Computed values

ZnAl2SiO6 (space group C2/c), 600 K; r2SCAN; lattice thermal conductivity (kL) 2.7 W m-1 K-1; isotope-pure lattice thermal conductivity (LTC) 2.7 W m-1 K-1; lattice thermal conductivity κL for 100 nm grains 2.4 W m-1 K-1; lattice thermal diffusivity 1.1 mm²/s; constant-volume heat capacity 2.48 MJ/(m³ K); heat-capacity-weighted anharmonic linewidth (% of frequency) 4.5
LiMnIn2Cl5 (space group Cmc21); r2SCAN+U+rVV10; hole effective mass along [001] 0.71 m_e; a-axis hole effective mass 1.3 m_e; hole mass along the b-axis 15 m_e
Th2Ag2Zn15 (space group R-3m), (0001) surface; r2SCAN; surface energy 1.19 J/m2
RbCrCl3 (space group P-1); r2SCAN+U+rVV10 (remark: without LO-TO splitting); ω_max(Γ) 328 cm-1
Sr4MgZn2 (space group R-3m); r2SCAN; unscreened Drude plasma energy 2.49 eV; lowest bulk plasmon energy 8.91 eV; negative of the ratio of the real to the imaginary part of the permittivity at 633 nm 0.51; opaque-surface solar absorptance α_sol 37 %; VLT (10 nm film) 46 %; hyperbolic bandwidth 0.00 eV
TiS2 (space group P42/mnm), pressure: 4 GPa; HISS (remark: without LO-TO splitting); ω_max(Γ) 450 cm-1
CsSbO2 (space group C2/c); r2SCAN; electron m* (∥ c) 0.94 m_e; electron m* (∥ b) 1.2 m_e; electron effective mass perpendicular to the bc plane 1.3 m_e
Sn2Pb2HgS5 (space group Cm); r2SCAN; calculated direct gap Eg,dir 0.685 eV